- InB₄PSb₄ (space group I4̄, #82): r2SCAN meta-GGA mean electron effective mass 0.36 electron masses
- amorphous Al56Ca23La21 oxide: r2SCAN meta-GGA (remark: a learned potential made the glass) static dielectric constant 12.596
- SnGaRh₂La (space group P4/nmm, #129): r2SCAN meta-GGA colour CIELAB (L*) 78, colour CIELAB (a*) -5, colour CIELAB (b*) 2, colour CIELAB (C*) 5
- YLaAsS (space group R3m, #160), interstitial S (Sᵢ) diffusion, path: the easiest: r2SCAN+rVV10 on a learned potential's paths migration barrier 1.61 eV
- Ga₂RhMg₃Y₃ (space group P6̄2m, #189): r2SCAN meta-GGA field gradient Vzz (Rh) -1.16 ×10²¹ V/m², field gradient's asymmetry (Rh) 0.00, field gradient Vzz (Ga) -3.71 ×10²¹ V/m², field gradient's asymmetry (Ga) 0.00, quadrupole coupling size (Ga) 15.3 MHz, highest NQR line (Ga) 7.66 MHz
- Ga₅Rh₂La₅ (space group C2/m, #12): r2SCAN meta-GGA unscreened plasma energy of free electrons 2.46 eV, least unscreened plasma energy over polarisations 2.20 eV, lowest plasmon 12.49 eV, plasmonic quality −ε1/ε2 at 633 nm 0.18, sunlight absorbed by an opaque piece 41 %, daylight through a 10 nm film 28 %
- UO₂Cl₂·H₂O (space group P2₁/m, #11): r2SCAN+rVV10 shifted to the HSE06 gap refractive index at long wavelengths 1.76, electronic permittivity 3.11, refractive index at 589 nm 1.80, birefringence at long wavelengths 0.080, birefringence at 589 nm 0.093, Abbe number 30 [experiment: UO2Cl2(H2O) (phase not stated): refractive index 1.676 (at 589 nm, middle principal value)]
- Mg2Ir2Si (space group Immm): r2SCAN meta-GGA bulk modulus 138 GPa
- amorphous Al2O3 on 4H-SiC: r2SCAN with hybrid band edges (remark: a learned potential made the glass; this method failed a lab check: barrier for electrons) electron barrier 0.699 eV [experiment: the interface of SiC with Al2O3: conduction band offset 1.7 eV (Al2O3's edge is the higher, 4H-SiC)]
- V₂NaKO₆ (space group C2/c, #15), at 300 K: r2SCAN meta-GGA cubic forces at classical thermal displacements percent of harmonic 16, four phonon percent of heat carrying phonons scattering 24, tunnelling percent of conductivity 19
- LiZr2Rh2CuPbSn (space group R3m), temperature: 600, bands: hse06, carriers: holes, doping: 19: perturbation theory (r2SCAN) electronic permittivity, as AMSET was given it 23.7
- tetragonal lead tetroxide: r2SCAN meta-GGA electron Frohlich coupling 1.53, electron polaron binding 65 meV, electron polaron mass 0.53 m_e, hole Frohlich coupling 2.92, hole polaron binding 126 meV, hole polaron mass 2.5 m_e
- BiIn₄Au₃Sr₂ (space group P4̄m2, #115): r2SCAN meta-GGA formation energy -0.5 eV per atom
- Ba₂PuO₁₀As₂ (space group C2/m, #12): r2SCAN+U energy above hull 0.0 meV/atom, density 5.50 g/cm³
- K₂CsBr₃ (space group I4/mmm, #139): DFT (PBEsol) transverse speed of sound in a polycrystal 1.462 km/s, elastic Debye temperature 142.4 K
- R32 Ni3S2(10-11) on Pna21 BiInO3(110): r2SCAN+rVV10 shortest distance across 1.94 Å, interface dipole 1.05 eV